Calculated properties

crystal	symmetry	method	result
orthorhombic AgSb2Te3	Immm	r2SCAN+rVV10	Ag 4d projected DOS at the Fermi level (states/eV per Ag atom) 0.026; Sb 5s projected DOS at the Fermi level (states/eV per Sb atom) 0.026; Sb 5p projected DOS at the Fermi level (states/eV per Sb atom) 0.69; Te 5s projected DOS at the Fermi level (states/eV per Te atom) 0.041; Te 5p projected DOS at the Fermi level (states/eV per Te atom) 0.21
Sr2Pd4Al3	Cmce	DFT (r2SCAN)	Sr 4d projected DOS at the Fermi level (states/eV per Sr atom) 0.39; Pd 4d projected DOS at the Fermi level (states/eV per Pd atom) 0.18; Al 3p projected DOS at the Fermi level (states/eV per Al atom) 0.51
tetragonal Ca2Pd7GaP3	I-4m2	DFT (r2SCAN)	Ca 3d projected DOS at the Fermi level (states/eV per Ca atom) 0.19; Pd 4d projected DOS at the Fermi level (states/eV per Pd atom) 0.35; Ga 4s projected DOS at the Fermi level (states/eV per Ga atom) 0.039; Ga 4p projected DOS at the Fermi level (states/eV per Ga atom) 0.40; P 3p projected DOS at the Fermi level (states/eV per P atom) 0.49
hexagonal La5Ge3	P63/mcm	DFT (r2SCAN)	La 5d projected DOS at the Fermi level (states/eV per La atom) 0.82; La 4f projected DOS at the Fermi level (states/eV per La atom) 0.071; Ge 4s projected DOS at the Fermi level (states/eV per Ge atom) 0.009; Ge 4p projected DOS at the Fermi level (states/eV per Ge atom) 0.16